DFT results

When tetragonal Ba2Sb [I4/mmm] is calculated with r2SCAN, the cell volume (Z = 4) is 525.0 Å³ and the volume per atom is 43.75 Å³.
When D03 Fe3Ge is calculated with r2SCAN, the cell volume V is 190.4 Å³, the number of atoms in the cell is 16 and the volume per atom is 11.90 Å³.